DFT results

HSE06 gives caesium hexafluorocobaltate(IV) (Cs2CoF6) in Fm-3m a calculated band gap of 3.80 eV. PET-OMAD-S (machine-learned potential) predicts that KO3Br in R3m has a single-crystal elastic constant C44 of 16.28 GPa, a VRH Poisson's ratio of 0.183, a speed of sound (longitudinal, polycrystalline) of 3.360 km s⁻¹, a shear sound speed (polycrystalline) of 2.092 km s⁻¹ and a Θ_D (elastic) of 267.8 K. PBEsol predicts that Ca2PI in R-3m ((11-20) in-plane biaxial strain of -1.6%) has a minimum optical phonon frequency ω_min at the Γ point (imaginary modes negative) of 74.60 cm^-1, an average lattice thermal conductivity at 300 K of 2.838 W/(m K), a lattice contribution to the thermal conductivity normal to the c axis at 300 K of 3.233 W/(m K), a c-axis component of the lattice thermal conductivity tensor at 300 K of 2.049 W/(m K) and a lattice thermal conductivity (κ_xx + κ_yy + κ_zz)/3 at 300 K with one isotope per element of 2.849 W/(m K). HSE06 predicts that chalcopyrite-type silver iron disulfide has a calculated smallest valence-to-conduction band separation at the same k-point of 2.12 eV.